Computed values

HSE run on Ba2ZnSeO6 in Fm-3m finished: volume of the unit cell = 505.1 Å³, number of formula units Z = 4
r²SCAN run on SnBe8Cu7Ni2 in P4/nmm finished: volume of the unit cell = 380.2 Å³, number of atoms in the cell = 36